La2O2S3Sn (Pnma) | r2SCAN meta-GGA | O p character of the valence band edge 21 %
AgKO6Ta2 (Fm-3m) | r2SCAN meta-GGA | O p character of the valence band edge 67 % | Ag d character of the valence band edge 32 %